Computed values

Cu$_{6}$AmO$_{8}$Cl [Fm$\bar{3}$m, no. 225] by r2SCAN+U => theoretical insulating-spin bandgap 1.63 eV
CsNa$_{4}$Cu$_{3}$F$_{12}$ [Im$\bar{3}$, no. 204] by DFT-r2SCAN => theoretical insulating-spin bandgap 2.52 eV
Tl$_{2}$U$_{3}$S$_{8}$ [C2/m, no. 12] by r2SCAN+rVV10 => theoretical insulating-spin bandgap 1.13 eV
K$_{6}$NbP$_{4}$ [P6$_{3}$mc, no. 186] by r2SCAN+rVV10 => theoretical insulating-spin bandgap 1.59 eV
Mn$_{2}$Pt$_{2}$O$_{7}$ [Fd$\bar{3}$m, no. 227] by r2SCAN+U => theoretical insulating-spin bandgap 2.63 eV